- Pu2SbP (P4/mmm): PBEsol density 10.37 g/cc, average nearest-neighbor distance 2.949 Å, mean interatomic distance between antimony and its 6 nearest neighbouring atoms 2.949 Å, mean interatomic distance between phosphorus and its 6 nearest neighbouring atoms 2.949 Å
- La2O7Zr2 (C2/m): r2SCAN electric field gradient Vzz at La -11.4 ×10²¹ V/m², asymmetry parameter of the electric field gradient at La 0.69, La quadrupolar coupling magnitude 56.8 MHz, highest NQR transition frequency for La 11.5 MHz, electric field gradient Vzz at Zr -2.21 ×10²¹ V/m², asymmetry parameter of the electric field gradient at Zr 0.60
- Ag9Cu (P4/mmm): GFN1-xTB (tight binding) volume 18.4 Å^3/atom
- CoNbSi (F-43m), on the lattice of VCoSi: AM05 net spin moment 0.00 μB per atom
- Ga2Ta (Cmmm): r2SCAN density 11.12 g/cc, energy above the convex hull of competing phases 89 meV atom⁻¹, E_coh 4.71 eV per atom, D(EF) 0.32 per eV per atom
- InRhSn (F-43m): r2SCAN density of states at the Fermi level with spin-orbit coupling 0.48 per eV per atom
- TiAl3-type Pt3V: r2SCAN elastic tensor component C12 208.8 GPa, elastic tensor component C13 192.4 GPa, elastic tensor component C33 376.8 GPa, elastic tensor component C44 144.8 GPa, largest local spin magnetic moment μ_spin 1.331 μB, Hill-averaged Poisson ratio 0.294; vs experiment: Pt3V (phase not stated): ordered moment = 1 μB (for V, 1.7 K, atomically ordered)
- CoNb2S6 (P-1): r²SCAN+rVV10 first moment of the normalized phonon density of states 250 cm^-1, Debye temperature θD from the average phonon frequency 479 K, largest frequency gap in the phonon band structure 0 cm^-1, ZPE 46.5 meV atom⁻¹, cv at 298 K 0.449 J/(g K)